a-Zr₂Al₂O₇, In replacing Al, site-averaged
functional: DFT-HSE06
remark: this method missed its lab check; a learned potential made the glass; only 1 of 6 sites gave a value
vertical charge transition level above the VBM, charge 0 to +1: -0.25 eV
vertical transition level (0 → +1), depth below the conduction band minimum: 5.68 eV

a-La₂Si₂O₇, S replacing O, site-averaged
functional: DFT-HSE06
remark: this method missed its lab check; a learned potential made the glass; often inside a band
vertical charge transition level above the VBM, charge +1 to +2: -0.19 eV
vertical transition level (+1 → +2), depth below the conduction band minimum: 6.03 eV
vertical charge transition level above the VBM, charge 0 to +1: -0.01 eV
vertical transition level (0 → +1), depth below the conduction band minimum: 5.84 eV

a-HfO₂, O vacancy, site-averaged
functional: DFT-HSE06
remark: this method missed its lab check; a learned potential made the glass; only 4 of 12 sites gave a value
vertical charge transition level above the VBM, charge 0 to -1: 5.72 eV
vertical transition level (0 → -1), depth below the conduction band minimum: -0.04 eV

a-Y₂O₃, H replacing O, site-averaged
functional: DFT-HSE06
remark: this method missed its lab check; a learned potential made the glass
vertical charge transition level above the VBM, charge 0 to +1: 3.28 eV
vertical transition level (0 → +1), depth below the conduction band minimum: 1.95 eV
vertical charge transition level above the VBM, charge -1 to 0: 3.71 eV
vertical transition level (-1 → 0), depth below the conduction band minimum: 1.53 eV

a-Al₂HfO₅, C interstitial, site-averaged
functional: DFT-HSE06
remark: this method missed its lab check; a learned potential made the glass
vertical charge transition level above the VBM, charge +3 to +4: 0.38 eV
vertical transition level (+3 → +4), depth below the conduction band minimum: 5.35 eV
vertical charge transition level above the VBM, charge +3 to +2: 4.66 eV
vertical transition level (+3 → +2), depth below the conduction band minimum: 1.07 eV
vertical charge transition level above the VBM, charge +2 to +1: 5.43 eV
vertical transition level (+2 → +1), depth below the conduction band minimum: 0.30 eV

a-SiO₂, Se replacing O, site-averaged
functional: DFT-HSE06
remark: this method missed its lab check; a learned potential made the glass; HSE06 spreads holes too much in silica
vertical charge transition level above the VBM, charge -1 to 0: 5.03 eV
vertical transition level (-1 → 0), depth below the conduction band minimum: 2.46 eV

a-SiN₁.₃₃₃, Na replacing Si, site-averaged
functional: DFT-HSE06
remark: this method missed its lab check in oxides; a learned potential made the glass
vertical charge transition level above the VBM, charge -2 to -3: 3.83 eV
vertical transition level (-2 → -3), depth below the conduction band minimum: 0.42 eV
vertical charge transition level above the VBM, charge -3 to -2: 1.43 eV
vertical transition level (-3 → -2), depth below the conduction band minimum: 2.81 eV

a-Si₂N₂O, S replacing N, site-averaged
functional: DFT-HSE06
remark: this method missed its lab check in oxides; a learned potential made the glass; only 2 of 6 sites gave a value
vertical charge transition level above the VBM, charge +1 to 0: 4.72 eV
vertical transition level (+1 → 0), depth below the conduction band minimum: 0.24 eV

a-ZrO₂, Br replacing O, site-averaged
functional: DFT-HSE06
remark: this method missed its lab check; a learned potential made the glass
vertical charge transition level above the VBM, charge 0 to +1: 3.63 eV
vertical transition level (0 → +1), depth below the conduction band minimum: 1.56 eV